Calculated properties

Task: estimate the DFT-r2SCAN result for orthorhombic Hf2ZnSb2 (space group No. 71).
Answer: unit cell volume (10 atoms) 214.9 Å³ and volume per atom 21.49 Å³

Task: estimate the BLYP result for chalcopyrite TlCuSe2.
Answer: volume of the conventional unit cell (16 atoms) 460.3 Å³

Q: What does rVV10 give for cubic He (helium) (space group No. 223) (remark: doubtful: two programs disagree under rVV10)?
A: The conventional cell volume is 124.9 Å³, the number of atoms in the cell is 8 and the volume per atom is 15.61 Å³.

Task: estimate the r2SCAN+rVV10 result for monoclinic Na3PrHo2Se6 (space group No. 12).
Answer: unit-cell volume (Z = 2) 615.1 Å³

Task: estimate the PET-OMat-S (machine-learned potential) result for tetragonal CuYS2 (space group No. 115).
Answer: unit cell volume (4 atoms) 93.20 Å³ and volume per atom 23.30 Å³

Q: What does GFN1-xTB (tight binding) give for Zr3TaSe8 (space group C2/m) (remark: doubtful: it relaxed to a cell whose proportions differ from the given one's by over 8%)?
A: The conventional cell volume (Z = 2) is 549.5 Å³.

Task: estimate the r2SCAN+U result for tetragonal BeMoO4 (beryllium molybdate) (space group No. 82).
Answer: volume of the unit cell 228.0 Å³ and number of atoms in the cell 12

Q: What does DFT-r2SCAN give for Cu5Sn2 (space group Cmcm)?
A: The unit cell volume is 422.0 Å³, the number of atoms in the cell is 28 and the volume per atom is 15.07 Å³.

Q: What does PET-OMat-S (machine-learned potential) give for tetragonal Nb4VRh5 (space group No. 123)?
A: The cell volume V (Z = 1) is 155.5 Å³.

Q: What does r2SCAN+rVV10 give for monoclinic Mg3TeSe2 (space group No. 9)?
A: The volume of the conventional unit cell is 679.0 Å³ and the number of formula units Z is 4.

Q: What does DFT-r2SCAN give for triclinic Al7RhTi8N16 (space group No. 2)?
A: The unit cell volume (32 atoms) is 289.3 Å³.

Q: What does r2SCAN+rVV10 give for orthorhombic MgAl4As4Te (space group No. 36)?
A: The volume of the conventional unit cell is 2929 Å³ and the number of formula units Z is 12.

Q: What does DFT-PBEsol give for trigonal TlMgBiI6 (space group No. 149)?
A: The unit cell volume (Z = 1) is 375.2 Å³.

Q: What does PET-OMat-S (machine-learned potential) give for trigonal In3NAs2 (space group No. 156)?
A: The unit cell volume is 297.2 Å³ and the number of formula units Z is 2.

Q: What does BLYP give for perovskite sodium manganese trifluoride?
A: The conventional cell volume (20 atoms) is 268.4 Å³.

Q: What does r2SCAN+rVV10 give for Y2NiF8 (space group C2/m)?
A: The conventional cell volume (22 atoms) is 281.5 Å³.